Calculated properties

With PBE0, we obtain for a germanium–zirconium defect pair (Ge$_{\mathrm{Al}}$–Zr$_{\mathrm{Al}}$) in alpha-Al$_{2}$O$_{3}$ (R$\bar{3}$c, rhombohedral) (remark: some electrons of Ge_Al–Zr_Al(-3) may be the host's own; some electrons of Ge_Al–Zr_Al(-4) may be the host's own; Ge_Al–Zr_Al(-4) may not be converged; the host may rearrange around Ge_Al–Zr_Al(-4)) a (−3/−4) defect level above the top of the valence band of 8.42 eV.
Calculations on a native oxygen interstitial (O$_{\mathrm{i}}$) in Al$_{2}$Ge$_{2}$O$_{7}$ (C2/c, monoclinic) with r2SCAN with HSE06 band edges yield a (+1/0) defect level above the top of the valence band of 2.41 eV, a (+1/0) defect level below the bottom of the conduction band of 3.21 eV, a (0/−1) defect level above the top of the valence band of 2.67 eV and a (0/−1) defect level below the bottom of the conduction band of 2.96 eV.
Calculations on interstitial S in In2S3 (R-3c) with HSE06 (remark: further charges may be stable) yield a (+4/+2) defect level above the top of the valence band of 0.63 eV, a (+4/+2) defect level below the bottom of the conduction band of 0.77 eV, a (+2/0) defect level above the top of the valence band of 1.12 eV and a (+2/0) defect level below the bottom of the conduction band of 0.27 eV.
With HSE06, we obtain for a magnesium-site vacancy (V$_{\mathrm{Mg}}$) in MgHgZn$_{2}$Se$_{4}$ (I$\bar{4}$2m, tetragonal) (remark: further charges may be stable) a (+2/0) defect level above the top of the valence band of 0.43 eV, a (+2/0) defect level below the bottom of the conduction band of 1.54 eV, a (0/−2) defect level above the top of the valence band of 0.97 eV and a (0/−2) defect level below the bottom of the conduction band of 1.01 eV.
Calculations on a lanthanum-on-barium substitution (La$_{\mathrm{Ba}}$) in Ba(NO$_{3}$)Cl (Pnma, orthorhombic) with HSE06 yield a (+1/0) defect level above the top of the valence band of 3.76 eV, a (+1/0) defect level below the bottom of the conduction band of 1.13 eV, a (0/−1) defect level above the top of the valence band of 4.28 eV and a (0/−1) defect level below the bottom of the conduction band of 0.61 eV.
With r2SCAN with HSE06 band edges, we obtain for nitrogen in an interstitial position (N$_{\mathrm{i}}$) in zinc-blende GeSi (F$\bar{4}$3m, cubic) a (+1/0) defect level above the top of the valence band of 0.36 eV, a (+1/0) defect level below the bottom of the conduction band of 0.74 eV, a (0/−1) defect level above the top of the valence band of 0.61 eV and a (0/−1) defect level below the bottom of the conduction band of 0.48 eV.
Calculations on electrons trapped by the film itself in a-HfO$_{2}$ (site-averaged) with HSE06 (remark: this method failed its lab check; a learned potential made the glass) yield a (0/−1) defect level above the top of the valence band of 5.04 eV, a (0/−1) defect level below the bottom of the conduction band of 0.61 eV, a (−1/−2) defect level above the top of the valence band of 4.87 eV, a (−1/−2) defect level below the bottom of the conduction band of 0.78 eV, a (0/−2) defect level above the top of the valence band of 4.96 eV and a (0/−2) defect level below the bottom of the conduction band of 0.69 eV.
Calculations on a carbon-on-oxygen substitution (C$_{\mathrm{O}}$) in MgTeO$_{4}$ (P2/c, monoclinic) (4g site at (0.28, 0.4, 0.07)) with r2SCAN with HSE06 band edges yield a (+2/+1) defect level above the top of the valence band of 0.44 eV, a (+2/+1) defect level below the bottom of the conduction band of 3.17 eV, a (+1/0) defect level above the top of the valence band of 2.33 eV, a (+1/0) defect level below the bottom of the conduction band of 1.28 eV, a (0/−2) defect level above the top of the valence band of 3.42 eV and a (0/−2) defect level below the bottom of the conduction band of 0.19 eV.
Calculations on interstitial O in amorphous SrTiO3 (mean over sites) with r2SCAN (remark: the same calculation in HSE06 failed its lab check; a learned potential made the glass) yield a (+1/0) defect level above the top of the valence band of 0.52 eV, a (0/−1) defect level above the top of the valence band of 1.50 eV, a (−1/−2) defect level above the top of the valence band of 0.87 eV and a (0/−2) defect level above the top of the valence band of 1.19 eV.
Calculations on a native magnesium interstitial (Mg$_{\mathrm{i}}$) in MgCN$_{2}$ (P6$_{3}$/mmc, hexagonal) with HSE06 yield a (+2/+1) defect level above the top of the valence band of 2.13 eV and a (+2/+1) defect level below the bottom of the conduction band of 2.84 eV.
Calculations on Al on Hf's site in Hf3O3N2 (Cmcm) (site 4c at 0 0.19 0.25) with r2SCAN with HSE06 band edges (remark: further charges may be stable) yield a (0/−1) defect level above the top of the valence band of 0.66 eV and a (0/−1) defect level below the bottom of the conduction band of 3.91 eV.
With HSE06, we obtain for a silicon-on-sulfur antisite defect (Si$_{\mathrm{S}}$) in olivine-type Mg$_{2}$SiS$_{4}$ (8d site (0.17, 0.52, 0.25)) (remark: further charges may be stable) a (0/−1) defect level above the top of the valence band of 2.59 eV, a (0/−1) defect level below the bottom of the conduction band of 1.44 eV, a (−1/−2) defect level above the top of the valence band of 3.38 eV and a (−1/−2) defect level below the bottom of the conduction band of 0.64 eV.
Calculations on F on Se's site in BaSe3 (P-421m) (site 4e at 0.19 0.69 0.48) with r2SCAN+rVV10 with HSE06 band edges yield a (0/−1) defect level above the top of the valence band of 0.72 eV and a (0/−1) defect level below the bottom of the conduction band of 1.19 eV.
With r2SCAN+rVV10 with HSE06 band edges, we obtain for As vacancy in MgHgSn2As4 (I-4) (remark: further charges may be stable) a (0/−1) defect level above the top of the valence band of 0.45 eV and a (0/−1) defect level below the bottom of the conduction band of 0.01 eV.
With PBE0, we obtain for a lanthanum–strontium defect pair (La$_{\mathrm{Hf}}$–Sr$_{\mathrm{Hf}}$) in HfZrO$_{4}$ (Pc, monoclinic) (ordered alloy) (remark: the host may rearrange around La_Hf–Sr_Hf(+1)) a (+1/0) defect level above the top of the valence band of 1.04 eV.
Calculations on a lithium-on-cadmium substitution (Li$_{\mathrm{Cd}}$) in MgCd$_{4}$Se$_{5}$ (I$\bar{4}$, tetragonal) with HSE06 (remark: further charges may be stable) yield a (+1/−1) defect level above the top of the valence band of 0.33 eV and a (+1/−1) defect level below the bottom of the conduction band of 1.61 eV.